DFT results

We ran WC on antifluorite sodium selenide and found that its cell volume is 316.0 Å³ and its number of atoms in the cell is 12.

When AlSc2N3 (I4/mmm) is calculated with MACE-MPA-0 (machine-learned potential), the cell volume (Z = 2) is 128.5 Å³.

We ran GGA-PBEsol on Hf5Fe4Zn (P4/mmm) and found that its cell volume is 153.7 Å³ and its number of atoms in the cell is 10.

We ran PET-MAD-S 1.6 (machine-learned potential) on Ti2Rh (I4/mmm, No. 139) and found that its cell volume is 91.36 Å³, its number of formula units Z is 2 and its volume per atom is 15.23 Å³.

When Nb2CoRh (C2/m, No. 12) is calculated with r2SCAN+rVV10, the cell volume is 236.4 Å³ and the number of formula units Z is 4.

We ran r2SCAN+U on lithium molybdate(IV) (C2/m, No. 12) and found that its cell volume is 224.4 Å³ and its number of formula units Z is 4.

When GePbCSn (P-4m2, No. 115) is calculated with BEEF-vdW, the cell volume is 198.5 Å³, the number of formula units Z is 2 and the volume per atom is 24.81 Å³.

When Ba2YNbO6 (Fm-3m) is calculated with HSE, the cell volume (Z = 4) is 600.0 Å³.